First-principles data

orthorhombic TlAgTeO3 (Iba2)
functional: r2SCAN+rVV10 shifted to the HSE06 gap
direct-transition absorption onset at α = 1 × 10⁴ cm⁻¹: 3.36 eV
calculated E_onset − Eg: 0.08 eV
direct-transition absorption onset at α = 10 × 10⁴ cm⁻¹: 3.64 eV
direct contribution to the absorption coefficient at 589 nm: 0.00 per μm
ideal PCE at 0.5 μm absorber thickness (direct transitions only): 1.9 %

scheelite CaWO4, O-site vacancy (VO)
functional: HSE
remark: further charges may be stable
ε(2+/+) − Ev: 2.51 eV
Ec − ε(2+/+): 3.18 eV
ε(+/0) − Ev: 3.62 eV
donor ionization energy (+/0): 2.06 eV

monoclinic YSc5P6 (C2/m)
functional: r²SCAN
Y 4d electron count per atom (filled states): 2.1
Sc 3d electron count per atom (filled states): 1.8
P 3p electron count per atom (filled states): 4.1
DOS-weighted average of E − EF over occupied P 3p states: -2.49 eV

tetragonal Ta2RuB2 (P4/mbm)
functional: r²SCAN
wavelength of the dip in reflectivity: 420 nm
reflectance at the dip minimum: 47 %

tetragonal TiVSi (I4/mmm)
functional: r²SCAN
remark: metallic, and in good metals electrons carry most of the heat
electronic thermal conductivity from the Wiedemann–Franz law at 300 K: 19 W m-1 K-1
bulk-to-shear modulus ratio: 2.91
longitudinal speed of sound: 7.07 km s⁻¹
shear-wave speed cs: 3.43 km s⁻¹
mean acoustic wave velocity: 3.86 km s⁻¹
T_Debye: 472 K
minimal lattice thermal conductivity (k_min): 1.3 W m-1 K-1

BaTe(100)/WO3(001)
functional: r2SCAN+rVV10
work of separation: 0.39 J m-2
closest atomic contact across the interface: 2.70 Å
interface dipole potential step ΔV: -1.75 eV

HgMnAl4Se8 (P-4)
functional: r2SCAN+rVV10
average QTAIM atomic volume of Hg: 25.5 Å^3
average QTAIM atomic volume of Mn: 15.3 Å^3
average QTAIM atomic volume of Al: 6.3 Å^3
average QTAIM atomic volume of Se: 35.7 Å^3

monoclinic PbTi3O7 (P21/m), O self-interstitial (O(i)), in the growth limit that most favours this defect
functional: r2SCAN with HSE06 band edges
remark: further charges may be stable
defect formation energy at mid-gap: 1.91 eV

orthorhombic Ti4MnGaAl2(1 0 1) (Pmmm)
functional: r²SCAN
surface energy σ: 1.94 J m-2

C24H20Cl2O2 (P-1)
functional: r2SCAN+rVV10
energy spacing of the two uppermost valence bands: 0.12 eV

triclinic Ba3Nb2O2(PO4)4 (P-1), F-on-O substitution (FO), 2i site, fractional coordinates 0.23, 0.57, 0.6, growth regime where this defect forms most readily
functional: r2SCAN with HSE06 band edges
defect formation energy at mid-gap: -0.57 eV

BaAs2Te2Se6 (P-1), (110) surface, 4.3 Å film
functional: r²SCAN
surface IP: 4.82 eV

trigonal ordered Na0.5Li0.5NbSe2 (P-3m1), at T = 600 K
functional: r²SCAN
κ_lat (a axis): 5.3 W m-1 K-1
lattice thermal conductivity along the b axis: 5.3 W m-1 K-1
κL,c: 1.1 W m-1 K-1

Sn(NH2)2F2 (C2/m)
functional: r2SCAN+rVV10
elastic stiffness C44: 10.3 GPa
elastic stiffness C55: 15.6 GPa
elastic stiffness C66: 3.6 GPa
elastic stiffness C15: -8.7 GPa
elastic stiffness C25: -2.9 GPa
elastic stiffness C35: -13.6 GPa

triclinic Ca2Bi10O17 (P1)
functional: r2SCAN+rVV10 shifted to the HSE06 gap
n(0): 2.30
ε_inf: 5.30
589 nm refractive index: 2.41
optical birefringence (λ → ∞): 0.117
double refraction for 589 nm light: 0.144
reciprocal dispersive power: 16

monoclinic BaTh(PO4)2 (C2/c)
functional: r²SCAN
one-dimensional r.m.s. amplitude of vibration of barium atoms at 298 K: 0.119 Å
one-dimensional r.m.s. amplitude of vibration of thorium atoms at 298 K: 0.083 Å
one-dimensional r.m.s. amplitude of vibration of phosphorus atoms at 298 K: 0.081 Å
one-dimensional r.m.s. amplitude of vibration of oxygen atoms at 298 K: 0.103 Å